Computed values

With vdW-DF2, we obtain for a (001)-oriented Au6Ag2Zn3 surface (space group C2/m) (10.3 Å thick film) a WF of 5.0 eV.
With WC, we obtain for the (10-10) surface of Sr3PdSn3Bi2 (space group P-62m) (14.1 Å film) (remark: doubtful) a WF of 2.6 eV.
With DFT-r2SCAN, we obtain for a (10-1)-oriented Sc5TiN6 surface (space group C2/m) (terminated by Sc5TiN6 over Sc5TiN6) a WF of 2.5 eV.
With DFT-r2SCAN, we obtain for a (0001)-oriented SrPt2Al surface (space group R-3m) (terminated by Sr over 3 Pt) a WF of 2.0 eV.
Calculations on a (10-12)-oriented W2Al surface (space group P-3m1) with DFT-r2SCAN yield a WF of 4.4 eV.
With DFT-r2SCAN, we obtain for a (11-20)-oriented FeCo4Ga surface (space group P3m1) a WF of 4.9 eV.
With v2-sregTM, we obtain for a (010)-oriented IrPtGe2 surface (space group P21/m) (7.4 Å thick film) a WF of 4.8 eV.
Calculations on a (001)-oriented Ca4Ir surface (space group I41/amd) (8.1 Å thick film) with vdW-DF yield a WF of 1.6 eV.
Calculations on a (111)-oriented Y4AuAl12 surface (space group Im-3m) (terminated by 3 Al over Y4Al6) with DFT-r2SCAN yield a WF of 4.2 eV.
With DFT-r2SCAN, we obtain for a (100)-oriented L10 NiPt surface (space group P4/mmm) (terminated by Ni over Pt) a WF of 4.2 eV.
Calculations on the (100) surface of Ni2CuSn (space group Fm-3m) (ending in half a plane of Ni over CuSn) with DFT-r2SCAN yield a WF of 4.4 eV.
Calculations on a (112)-oriented SmRu2Si2 surface (space group P4/nmm) with DFT-r2SCAN yield a WF of 4.2 eV.
Calculations on a (001)-oriented Fe3Co4Ga surface (space group P4/mmm) (terminated by 2 Co over 2 Fe) with DFT-r2SCAN yield a WF of 4.1 eV.
With DFT-HSE06, we obtain for the (010) surface of Sc6Se5S (space group C2/m) (11.4 Å film) a WF of 2.8 eV.
Calculations on the (010) surface of Mo2C (space group Pbcn) (ending in Mo2C over Mo2C) with DFT-r2SCAN yield a WF of 4.3 eV. In experiments on Mo2C (phase not stated), the work function is 4.74 eV.
Calculations on a (110)-oriented Y5RuCu4 surface (space group P4/mmm) (9.6 Å thick film) with DFT-r2SCAN yield a WF of 3.4 eV.
Calculations on a (10-11)-oriented TiVInC surface (space group P-3m1) (terminated by a half layer of Ti over a half layer of C, In, V, a half layer of Ti and C) with DFT-r2SCAN yield a WF of 4.0 eV.
With DFT-r2SCAN, we obtain for a (110)-oriented Au3Sn2Sb2 surface (space group C2/m) (12.1 Å thick film) a WF of 4.5 eV.
With DFT-r2SCAN, we obtain for a (01-12)-oriented Dy2Ir3Al surface (space group R-3m) a WF of 3.7 eV.
With DFT-r2SCAN, we obtain for a (100)-oriented A15 Ti3Au surface (terminated by Ti2Au over Ti) a WF of 4.3 eV.
Calculations on a (110)-oriented CsFe2Se3 surface (space group Cmcm) (22.1 Å thick film) with DFT-r2SCAN (remark: doubtful) yield a WF of 3.7 eV.
Calculations on the (101) surface of Sc2RuZn2 (space group I4/mmm) (ending in Sc over Zn) with DFT-r2SCAN yield a WF of 3.1 eV.
Calculations on the (10-10) surface of LiFeO2 (space group P63mc) with DFT-r2SCAN yield a WF of 4.4 eV.
Calculations on a (11-20)-oriented Y5Zr3Ni16As12 surface (space group P-62m) (terminated by 2 Ni over 2 Y) with DFT-r2SCAN yield a WF of 3.6 eV.
With DFT-r2SCAN, we obtain for a (100)-oriented SrLaPt2 surface (space group Amm2) (terminated by SrPt over LaPt) a WF of 2.5 eV.
Calculations on a (110)-oriented cubic antiperovskite PdCu3N surface (terminated by a half layer of Cu over PdCuN) with DFT-r2SCAN yield a WF of 4.7 eV.
Calculations on a (110)-oriented Rb2NbF2Br4 surface (space group C2/m) (11.9 Å thick film) with DFT-PBEsol (remark: doubtful: a missing or small moment may come from starting with too little spin, or none) yield a WF of 4.0 eV.
With DFT-r2SCAN, we obtain for the (10-10) surface of Pr5Sn3 (space group P63/mcm) (ending in PrSn over Pr) a WF of 3.0 eV.
Calculations on a (011)-oriented CaCuRhO4 surface (space group Imma) (terminated by O over 2 O) with DFT-r2SCAN yield a WF of 5.8 eV.
With DFT-r2SCAN, we obtain for a (10-11)-oriented WRu3 surface (space group P63/mmc) (terminated by WRu over 2 Ru) a WF of 4.5 eV.
With DFT-r2SCAN, we obtain for a (111)-oriented Ge7Te8 surface (space group Fm-3m) a WF of 4.8 eV.
Calculations on a (20-1)-oriented V4As3 surface (space group C2/m) (terminated by VAs over VAs2) with DFT-r2SCAN yield a WF of 4.4 eV.